Computed values

r2SCAN gives barium rhenium hydride (BaReH$_9$) in P6$_3$/mmc an absolute value of eQV_zz/h at the rhenium nucleus of 170 MHz and a highest pure quadrupole resonance frequency of rhenium of 50.9 MHz.
r2SCAN+rVV10 predicts that CdTmCsBr$_6$ in P312 has a basal-plane hole effective mass of 4.2 m₀ and a hole effective mass along [001] of 32 m₀.
r2SCAN predicts that Ta$_2$BSb in P6$_3$/mmc has an electron occupation of the 5p subshell per antimony atom of 3.5 and a centroid of the occupied Sb 5p PDOS (E$_F$ = 0) of -3.77 eV.
PBEsol gives PdCs$_2$Te$_2$ in Immm a lowest Γ-point phonon frequency excluding acoustic modes (imaginary reported as negative) of 36.40 cm^-1, an ε$_∞$ (isotropic average) of 7.523 and a long-wavelength refractive index n$_∞$ averaged over polarisation directions of 2.743.